We ran PET-OMat-S (machine-learned potential) on GaO$_{6}$Pb$_{2}$Sb in P4/mmm and found that its cell volume (10 atoms) is 130.4 Å³.

We ran r2SCAN+rVV10 on Sc in Fm-3m and found that its cell volume is 99.56 Å³ and its number of atoms in the cell is 4.

We ran r²SCAN on LaTaN$_{3}$ (lanthanum tantalum nitride) in C2/m and found that its cell volume is 296.6 Å³ and its number of formula units Z is 4.

We ran r²SCAN on ZrNiRuIn intermetallic in F$\bar{4}$3m and found that its cell volume is 260.8 Å³ and its number of formula units Z is 4.

When tetragonal TlInTe2 in I4/mcm is calculated with PBEsol, the cell volume is 504.4 Å³ and the number of atoms in the cell is 16.

When TiCoCu2 in P4/mmm is calculated with HSE06, the cell volume is 48.71 Å³, the number of formula units Z is 1 and the volume per atom is 12.18 Å³.

We ran r2SCAN+rVV10 on HoFeCo intermetallic in Imma and found that its cell volume is 186.6 Å³ and its number of formula units Z is 4.

When Sr$_{2}$Ag$_{5}$Al$_{5}$ intermetallic in Amm2 is calculated with r²SCAN, the cell volume is 508.1 Å³ and the number of formula units Z is 2.

We ran r²SCAN on LiAgRuF6 in C2/c and found that its cell volume is 484.2 Å³ and its number of formula units Z is 4.

We ran r²SCAN on orthorhombic Cu$_{2}$GeSe$_{3}$ and found that its cell volume is 259.1 Å³ and its number of formula units Z is 2.

We ran SevenNet-0+D3(BJ) (machine-learned potential) on Al$_{3}$P$_{4}$S$_{12}$ScSe$_{4}$ in P1 and found that its cell volume (24 atoms) is 537.0 Å³.

When Sr2SH2 in I4/mmm is calculated with PBEsol, the cell volume is 182.5 Å³ and the number of formula units Z is 2.